Calculated properties

Compound; Space group; Method; Remark; Total spin moment [μB/formula unit]
orthorhombic PdCoPt; Imm2; LDA (VWN); another spin order may be lower; 2.60
orthorhombic NiV₂N₂H₆O₆; Pnma; r2SCAN+U; -; 2.00
monoclinic CrAlZn₃N₄; P2₁/c; DFT-r2SCAN; -; 0.00
orthorhombic CuPd₂Ni₂; Cmcm; DFT-r2SCAN; another spin order may be lower; 2.02
Na3HgBi; R3m; r2SCAN+rVV10; -; 0.00
monoclinic TiZnN₂; Cm; DFT-r2SCAN; -; 0.00
cubic ZrH₃; Pm-3n; DFT-PBEsol; -; 0.00
monoclinic Sn₂Cd₂Sb₃P; C2; HSEsol; -; 0.00
Ti4C3Sb; R-3m; DFT-r2SCAN; the magnetic order is undecided; 0.53
monoclinic Ni₃LiO₄; C2/m; r2SCAN+U+rVV10; -; 1.00
cubic Th₂SbTe; Fm-3m; r2SCAN+rVV10; -; 0.00
trigonal Mn₂HF₃; P-3m1; r2SCAN+U; -; 0.00
orthorhombic Al₅AgPd₂La₂; Ibam; DFT-r2SCAN; -; 0.00
hexagonal CuYGe; P6₃/mmc; DFT-r2SCAN; -; 0.00
rhombohedral Zn₂Li₅N₃; R3m; DFT-r2SCAN; -; 0.00
orthorhombic Y₂BaTe₄; Pnma; DFT-HSE06; -; 0.00
trigonal Mn₃NaTe₆; P-3m1; r2SCAN+rVV10; -; 10.32
tetragonal Cu₂BiLiF₈; I422; DFT-r2SCAN; -; 0.00
tetragonal NiCoFe₂; P4/mmm; DFT-PBEsol; -; 7.81
HfMn2B4; Immm; DFT-r2SCAN; -; 4.80
monoclinic SrRaI₄; P2₁/m; HSEsol; -; 0.00
MnCd2; P4/mmm; DFT-PBEsol; not the ground state; 3.41
L12 NiFe₃; -; DFT-PBEsol; -; 6.02
tetragonal Sn₂Rh; I4/mcm; DFT-r2SCAN; -; 0.00
triclinic Re₈Hf₃Pt₃Se₁₂S₁₆; P-1; vdW-DF-cx; -; 0.00
monoclinic PuRhRbS₃; P2₁/m; r2SCAN+rVV10; -; 0.00
monoclinic CuI₂Cl; Cm; r2SCAN+rVV10; -; 0.00
Hf2ZrVO8; Cmmm; r2SCAN+rVV10; another spin order may be lower; 1.00
monoclinic Pd₃NiNa₄O₈; C2/m; r2SCAN+U; -; 0.00
Mn6AuAlC2; P4/mmm; DFT-PBE; another spin order may be lower; 11.25
monoclinic MoTa₂S₆; Cm; optB86b-vdW; -; 0.00
tetragonal CuPbF₄; P4/mbm; r2SCAN+rVV10; -; 0.00